| crystal | symmetry | method | minimum ħω_p over polarizations [eV] | ratio of the second-largest to the largest principal plasma energy | solar absorptance of a flat surface [%] | T_vis (daylight, 10 nm thick film) [%] | LSPR quality factor −ε′/ε″ (λ = 633 nm) | power reflection coefficient at 633 nm [%] |
|---|---|---|---|---|---|---|---|---|
| LaNb2O6 | Pmma | DFT (r2SCAN) | 2.09 | 0.93 | 69 | 93 | 0.00 | 4 |